Calculated properties

1. Cd2STe [R3m]: Stillinger-Weber (force field) volume of the unit cell (hexagonal axes) 349.5 Å³, number of formula units Z 3
2. SnInCuMg [P3m1, no. 156]: PET-MAD-S 1.6 (machine-learned potential) unit cell volume (4 atoms) 87.59 Å³
3. Nb2Mg2S7 [C2/m, no. 12]: HSE volume of the unit cell (Z = 2) 546.2 Å³, volume per atom 24.83 Å³
4. InCuO2 [P4mm, no. 99]: SevenNet-l3i5 (machine-learned potential) unit cell volume 55.43 Å³, number of formula units Z 1, volume per atom 13.86 Å³
5. Ti [P6/mmm]: SG4 unit cell volume 49.58 Å³, number of atoms in the cell 3
6. PbSiN2 [I-42d, no. 122]: r²SCAN unit cell volume 217.2 Å³, number of formula units Z 4
7. alpha-Rb2Te: MACE-MPA-0 (machine-learned potential) cell volume V 565.7 Å³, number of atoms in the cell 12, volume per atom 47.14 Å³
8. Al4RhIr3 [Im-3m, no. 229]: GGA-PBE cell volume V (16 atoms) 218.7 Å³, volume per atom 13.67 Å³
9. TaTiLaN4 [Pbca, no. 61]: r²SCAN unit cell volume 700.0 Å³, number of formula units Z 8
10. RhBr3 [P63/mcm, no. 193]: r2SCAN+U+rVV10 unit cell volume (Z = 2) 218.8 Å³
11. InRh2Ta [Fm-3m, no. 225]: GGA-PBEsol volume of the conventional unit cell (16 atoms) 254.6 Å³
12. NiCo2Ir [P-6m2, no. 187]: r²SCAN unit cell volume (Z = 1) 47.75 Å³
13. ordered Rb0.5K0.5NiF3 [P4/mmm, no. 123]: PBE+U cell volume 137.3 Å³, number of atoms in the cell 10, volume per atom 13.73 Å³
14. Mg3Zn4S5Se2 [R3m]: SevenNet-0+D3(BJ) (machine-learned potential) unit cell volume (hexagonal axes, Z = 3) 907.7 Å³, volume per atom 21.61 Å³
15. RuSr3O6 [P1, no. 1]: r²SCAN conventional cell volume (Z = 6) 837.6 Å³
16. marcasite RuP2: GGA-PBE cell volume V (6 atoms) 88.78 Å³